Computed values

1. Pmmn Cu3Sn(001) on R-3c TeO3(11-20): r2SCAN+rVV10 with HSE06 band edges (remark: this method failed a lab check: a barrier's change between two metals on one substrate) Schottky barrier Φn -0.19 eV, Schottky barrier Φp 3.34 eV
2. double perovskite Sr2YNbO6: r2SCAN+rVV10 G 78 GPa, E-modulus 200 GPa